Calculated properties

formula	space group	case	method	remark	result	observed
Ta$_2$WAl intermetallic	P4/mmm	-	DFT (PBEsol)	without LO-TO splitting	maximum zone-center phonon frequency (no LO-TO splitting) 305 cm^-1	-
Sn$_5$(BF$_4$)F$_9$	P2$_1$/c	point defect $\mathrm{O_{F}}$, atomic position 4e: 0.36, 0.64, 0.61	hybrid DFT (HSE06)	-	ε(+/−) − E$_v$ 1.96 eV; E$_c$ − ε(+/−) 2.96 eV	-
titanium zirconium tin sulfide (TiZrSnS$_6$)	R-3	ordering with R-3 symmetry, 0% of pairs unlike	hybrid DFT (HSE06)	-	theoretical VBM–CBM gap 1.27 eV	-
α-tin monoselenide	-	point defect $\mathrm{H_{i}}$	r2SCAN+rVV10 with HSE06 band edges	-	ε(+/−) − E$_v$ 0.73 eV; E$_c$ − ε(+/−) 0.31 eV	-
TlCrBr4	C2/c	-	r2SCAN + spin-orbit coupling	-	magnetic polarization J (spin only) 0.19 T	-
La4O	Pm-3m	-	hybrid DFT (HSE06)	-	lowest zone-center optical phonon frequency (negative if imaginary) 74.55 cm^-1	-
U$_2$SbTe	R-3m	-	r2SCAN+rVV10	-	K$_0$ 56 GPa	-
Tl$_6$SePo$_2$	C2/m	(100) facet, film 8.9 angstroms in thickness	r2SCAN-L	-	work function φ 4.04 eV	-
Y3GeTaCl5	Pm	-	r2SCAN+rVV10	-	formation enthalpy -2.00 eV atom⁻¹	-
indium monoselenide/MoSeTe bilayer	-	-	r2SCAN+rVV10 with HSE06 band edges	-	conduction band offset E$_c$(top layer) − E$_c$(bottom layer) -0.618 eV	-
yttrium palladium tin germanide (Y$_2$Pd$_4$SnGe$_3$)	P-4m2	-	DFT (r2SCAN)	-	NN Pd–Ge separation 2.42 Å; NN Pd–Sn separation 2.64 Å; NN Y–Ge separation 3.17 Å	-
strontium oxide (100) (Fm-3m)/barium stannate (100) (Pm-3m) heterojunction	-	-	r2SCAN+rVV10 with HSE06 band edges	-	valence band offset E$_v$(film) − E$_v$(substrate) -0.756 eV; conduction band offset E$_c$(film) − E$_c$(substrate) 1.43 eV	-
RaTiGe$_3$O$_9$	P-6c2	-	DFT (r2SCAN)	-	electric field gradient V$_{zz}$ at Ge 7.67 ×10²¹ V/m²; (V$_{xx}$ − V$_{yy}$)/V$_{zz}$ at the Ge site 0.62; unsigned quadrupole coupling constant (QCC) of Ge 36.4 MHz; highest NQR transition frequency for Ge 5.87 MHz	-
Cs2Lu2Sb2S	I4/mmm	-	r2SCAN+rVV10	-	volume 35.8 Å^3/atom	-
CdIn$_4$P$_4$Se	R3m	point defect $\mathrm{P_{Se}}$	r2SCAN+rVV10 with HSE06 band edges	-	ε(0/−) − E$_v$ 0.06 eV; E$_c$ − ε(0/−) 1.19 eV	-
magnesium bismuth antimonide (Mg$_3$BiSb)	P3m1	-	r2SCAN+rVV10 and r2SCAN	-	ν of the strongest IR band 124 cm^-1; maximum IR mode intensity 910 km/mol; IR intensity summed over all modes 2409 km/mol; maximum polar LO phonon wavenumber 250 cm^-1	-
V2GaC	P63/mmc	-	DFT (r2SCAN)	-	theoretical VBM–CBM gap 0.00 eV	-
Co–Zr–B–P metallic glass (55 at.% Co, 8 at.% Zr, 19 at.% B and 18 at.% P)	-	-	DFT (r2SCAN)	a learned potential made the glass	harmonic phonon specific heat at 100 K 0.214 J/g·K; harmonic phonon specific heat at 150 K 0.311 J/g·K; harmonic phonon specific heat at 200 K 0.374 J/g·K; harmonic phonon specific heat at 250 K 0.415 J/g·K; harmonic phonon specific heat at 300 K 0.442 J/g·K; harmonic phonon specific heat at 400 K 0.474 J/g·K	-
neodymium rhenium oxide (Nd$_3$ReO$_7$)	Cmcm	-	DFT (r2SCAN)	-	electron effective mass along b 1.5 m0; electron mass parallel to the a-axis 20 m0	-
Ba2ScRuO6	Fm-3m	-	PBEsol+DMFT	not the ground state	max. long-lived d moment (PM state) 2.333 μ_B; largest equal-time local magnetic moment of any d shell 2.653 μ_B	-
Sc$_8$NiCu$_2$ intermetallic	C2/m	-	DFT (r2SCAN)	-	average QTAIM atomic volume of Sc 14.7 Å3; average QTAIM atomic volume of Ni 36.7 Å3; average QTAIM atomic volume of Cu 33.4 Å3	-
potassium hexafluoroplumbate	P-3m1	-	DFT (r2SCAN)	-	NN Pb–F separation 2.07 Å; NN K–F separation 2.75 Å	-
yttrium gold germanide (YAuGe)	P6$_3$mc	(0001) facet, Y termination above Ge	DFT (r2SCAN)	-	work function φ 3.53 eV	-
sodium bismuth indium sulfide (Na$_4$BiIn$_3$S$_8$)	R-3m	absolute temperature 300 K	DFT (r2SCAN)	-	phonon frequency at which cumulative κ$_{lat}$ reaches 50% of the total 41 cm^-1; phonon frequency at which cumulative κ$_{lat}$ reaches 90% of the total 140 cm^-1	-
ScSeS	P21	-	MACE-MPA-0 (machine-learned potential)	-	lowest zone-center optical phonon frequency (negative if imaginary) 55.69 cm^-1	-
C	Fd-3m	I on C's site	r2SCAN with HSE06 band edges	-	ε(0/−) − E$_v$ 4.60 eV; E$_c$ − ε(0/−) 0.70 eV	-
Rb3Pu2ZrSe6	C2/m	-	r2SCAN+rVV10	-	bandgap calculated with spin–orbit coupling (SOC) 0.00 eV	-
C$_{14}$H$_{12}$Br$_2$HgN$_2$O$_4$	C2/c	-	r2SCAN+rVV10	-	electric field gradient V$_{zz}$ at N -6.77 ×10²¹ V/m²; (V$_{xx}$ − V$_{yy}$)/V$_{zz}$ at the N site 0.21; unsigned quadrupole coupling constant (QCC) of N 3.35 MHz; highest NQR transition frequency for N 2.69 MHz; electric field gradient V$_{zz}$ at Br 41.0 ×10²¹ V/m²; (V$_{xx}$ − V$_{yy}$)/V$_{zz}$ at the Br site 0.05	-
Pb$_2$SnS$_2$Te	P-3m1	-	hybrid DFT (HSE06)	-	cell parameter a 4.308 Å; length of lattice vector c 10.56 Å; volumetric mass density 7.092 g/cm3; avg. NN distance r$_{NN}$ 3.008 Å; minimum first-shell distance around Te 3.208 Å; maximum distance from Te to its first-shell neighbors 3.208 Å	-
titania	P2$_1$/c	constrained to the HfO$_2$ lattice	DFT (PBEsol)	doubtful: a control may not isolate what it is meant to, or may not be quite as described	theoretical smallest valence-to-conduction band gap at the same k-point 2.666 eV	unstrained TiO2 (anatase, I41/amd): smallest direct gap 3.5 eV
HgCdTe2	R3m	-	HSE06+D3	-	formation enthalpy -0.33 eV atom⁻¹	-
antimony phosphide	R3m	-	r2SCAN+rVV10	-	volume 23.2 Å^3/atom	-